Calculated properties

DFT-HSE06 predicts that RuSi2 [Cmce, No. 64] has a calculated band gap of 1.12 eV. r2SCAN+U+rVV10 gives Cs3TiCl6 [C2/c] an electron mass (along c) of 11 m_e and an electron mass (along b) of 20 m_e.